First-principles data

Crystal  Symmetry  Functional  Remark  Result
lead mercury tin sulfide (Pb2HgSn2S5)  R-3m  r2SCAN  -  unit-cell volume (hexagonal axes) 737.6 Å³; number of atoms in the cell 30; volume per atom 24.59 Å³
AlBP2  P-6m2  r²SCAN+D3(BJ)  -  unit-cell volume (4 atoms) 83.34 Å³; volume per atom 20.83 Å³
V3Ga3Al2 intermetallic  Pmmm  r²SCAN+SOC  -  unit-cell volume 113.0 Å³; number of atoms in the cell 8
Ga7P6Sb  R3m  PBEsol  -  unit-cell volume (hexagonal axes, Z = 3) 890.6 Å³
lanthanum platinum chloride (LaPtCl)  R-3m  r²SCAN+rVV10  -  unit-cell volume (hexagonal axes, 18 atoms) 479.0 Å³
Co3PtNi2 intermetallic  P3m1  PBEsol  -  unit-cell volume 68.86 Å³; number of atoms in the cell 6
Ba4BeHgAs4  C2/m  r²SCAN+rVV10  -  unit-cell volume (Z = 2) 685.6 Å³
half-Heusler MgPdSb  F-43m  PBEsol  -  unit-cell volume (12 atoms) 246.1 Å³
ZrNb2 intermetallic  Fmmm  ADP (force field)  doubtful: it relaxed to a cell whose proportions differ from the given one's by over 8%  unit-cell volume (12 atoms) 232.6 Å³; volume per atom 19.38 Å³
KMgTeI  P3m1  r2SCAN  -  unit-cell volume (4 atoms) 152.8 Å³
Cs4SiBr3  P-42m  r2SCAN  -  unit-cell volume 1528 Å³; number of atoms in the cell 32
niobium sulfide (NbS)  P-6m2  r²SCAN+rVV10+SOC  -  unit-cell volume (Z = 1) 31.03 Å³
C7H3NO4Zn  Pna21  r²SCAN+rVV10  -  unit-cell volume (Z = 4) 689.9 Å³; volume per atom 10.78 Å³
terbium tantalum boride (TbTaB4)  P6/mmm  PBE  -  unit-cell volume (6 atoms) 62.64 Å³; volume per atom 10.44 Å³
chalcopyrite CdSiSb2  -  SevenNet-l3i5 (machine-learned potential)  -  unit-cell volume 502.0 Å³; number of formula units Z 4
aluminum rhenium oxide (AlReO4)  C2/m  r²SCANh  -  unit-cell volume 231.8 Å³; number of formula units Z 4